DFT results

Calculations on Cs2NaCrF6 in R-3m with r2SCAN+U yield a specific heat capacity at constant volume c$_V$ (T = 298 K) of 0.481 kJ/(kg K). Calculations on CaF2 in Pnma with r2SCAN meta-GGA yield a specific heat capacity at constant volume c$_V$ (T = 298 K) of 0.835 kJ/(kg K). Calculations on Tl$_3$BSe$_3$ in P2$_1$/m, No. 11 with r2SCAN+rVV10 yield a specific heat capacity at constant volume c$_V$ (T = 298 K) of 0.186 kJ/(kg K). Calculations on Sr$_3$Mg$_2$Cu$_2$P$_4$ in P$\bar{3}$m1, No. 164 with r2SCAN meta-GGA yield a specific heat capacity at constant volume c$_V$ (T = 298 K) of 0.450 kJ/(kg K). With r2SCAN meta-GGA, we obtain for AuRhF$_6$ in R$\bar{3}$, No. 148 a specific heat capacity at constant volume c$_V$ (T = 298 K) of 0.406 kJ/(kg K). Calculations on Sr$_5$NbN$_5$ in Pbcm, No. 57 with r2SCAN meta-GGA yield a specific heat capacity at constant volume c$_V$ (T = 298 K) of 0.388 kJ/(kg K).